{"formula": "MoP(10-10) [P-6m2]/Bi4Ge3O12(100) [I-43d]", "xc": "r2SCAN+rVV10", "remark": "this method failed a lab check: work of separation", "work of separation [J/m²]": 0.89}
{"formula": "hexagonal Zr6NiBi2", "sg": "P-62m", "xc": "DFT (r2SCAN)", "states at the Fermi level per eV per atom of its element (Zr 4d)": 0.90, "states at the Fermi level per eV per atom of its element (Ni 3d)": 0.47, "states at the Fermi level per eV per atom of its element (Bi 6s)": 0.006, "states at the Fermi level per eV per atom of its element (Bi 6p)": 0.064}
{"formula": "trigonal cadmium hydroxide chloride", "sg": "P-3m1", "xc": "r2SCAN+rVV10, without spin-orbit coupling, over all directions", "mean electron effective mass [electron masses]": 0.39}
{"formula": "trigonal Pd4Cu7Au", "sg": "P-3m1", "xc": "DFT (r2SCAN)", "states at Fermi level with spin-orbit coupling [per eV per atom]": 0.31}
{"formula": "orthorhombic FrMgAlF6", "sg": "Imma", "xc": "DFT (r2SCAN)", "mean Bader basin volume (Fr) [Å³]": 37.8, "mean Bader basin volume (Mg) [Å³]": 4.5, "mean Bader basin volume (Al) [Å³]": 3.0, "mean Bader basin volume (F) [Å³]": 13.9}
{"formula": "Tl2SeOF4", "sg": "Cmcm", "xc": "r2SCAN+rVV10", "mean Bader basin volume (Tl) [Å³]": 26.9, "mean Bader basin volume (Se) [Å³]": 13.5, "mean Bader basin volume (O) [Å³]": 14.9, "mean Bader basin volume (F) [Å³]": 14.4}
{"formula": "monoclinic Sr3Ag2Sn4", "sg": "C2/m", "xc": "DFT (r2SCAN)", "plasma frequency [eV]": 3.06, "rms Fermi velocity [×10⁵ m/s]": 5.18, "resistivity times mean free path [×10⁻¹⁶ Ω m²]": 28.9, "lowest plasma frequency [eV]": 1.84, "highest plasma frequency [eV]": 3.63, "resistivity times mean free path along best axis [×10⁻¹⁶ Ω m²]": 20.5}
{"formula": "rhombohedral PdTi3Te6", "sg": "R-3", "xc": "DFT (r2SCAN)", "electrons per atom (filled shells, Te 5p)": 4.4, "band centre from the Fermi level (filled shells, Te 5p) [eV]": -3.30}
{"formula": "monoclinic Ta2Pd4Hg3", "sg": "C2/m", "xc": "DFT-PBEsol", "volume [Å³ per atom]": 16.7}
{"formula": "CuAu-type In0.5Ga0.5As", "case": "temperature: 300", "xc": "Boltzmann equation in PET-MAD, on a structure that the potential relaxed and DFT didn't", "mean lattice thermal conductivity at 300 K by the Boltzmann equation in a learned potential [W/(m K)]": 19.45, "lattice thermal conductivity in its best direction at 300 K by the Boltzmann equation in a learned potential [W/(m K)]": 20.18, "lattice thermal conductivity in its worst direction at 300 K by the Boltzmann equation in a learned potential [W/(m K)]": 17.99, "ratio of the best direction's lattice thermal conductivity to the worst's at 300 K by the Boltzmann equation in a learned potential": 1.12, "mean lattice thermal conductivity with one isotope of each element at 300 K by the Boltzmann equation in a learned potential [W/(m K)]": 19.55, "mean width of the phonons, as a share of their frequency, at 300 K by the Boltzmann equation in a learned potential [%]": 0.83, "lab value": "In0.5Ga0.5As (alloy, F-43m): thermal conductivity = 0.05 W/(cm K) (polycrystal, lattice part, minimum of the alloy series)"}
{"formula": "NiPtSb4", "sg": "P2/m", "xc": "DFT (r2SCAN)", "states at the Fermi level per eV per atom of its element (Ni 3d)": 0.40, "states at the Fermi level per eV per atom of its element (Pt 5d)": 0.16, "states at the Fermi level per eV per atom of its element (Sb 5s)": 0.056, "states at the Fermi level per eV per atom of its element (Sb 5p)": 0.27}
{"formula": "a-Zn–Ga–O (37.5 at.% Zn, 10 at.% Ga and 52.5 at.% O)", "xc": "r2SCAN+rVV10", "remark": "a learned potential made the glass", "density [g/cm³]": 5.327, "Young's modulus [GPa]": 83.906, "mean coordination of the cations": 4.126, "mean bond length [Å]": 1.957, "formation energy [eV/atom]": -1.643}
{"formula": "tetragonal Li2TlGaTe4", "sg": "I-4", "xc": "HISS", "calculated band gap [eV]": 1.87}
{"formula": "tetragonal Cs2SeI4", "sg": "I4/mmm", "case": "on the lattice of Cs2TeI4", "xc": "HISS", "lowest optical phonon at the zone centre (negative if imaginary) [cm⁻¹]": 19.21}
{"formula": "tetragonal Pd4Hg4CdTe", "sg": "P-4m2", "xc": "r2SCAN+rVV10", "shear modulus [GPa]": 17, "Young's modulus [GPa]": 49}
{"formula": "Au(001) on ZrO2(100) (polar orthorhombic hafnia structure)", "xc": "r2SCAN+rVV10 with HSE06 band edges", "electron barrier [eV]": 1.88, "lab value": "Au on ZrO2: Schottky barrier for electrons = 3.5 eV (ALD film on (100) Si, internal photoemission)"}